Simulation summary

r²SCAN gives Ti3Nb3Si2 [R32] a real part of the dielectric constant at a wavelength of 633 nm of -0.62 and an imaginary part of the relative permittivity at 633 nm of 26.

HSE06 gives K2BaI4 [C2/m] a calculated E_g^dir of 4.64 eV, a calculated SOC-corrected band gap of 4.23 eV and a calculated spin-orbit-corrected direct band-gap energy of 4.44 eV.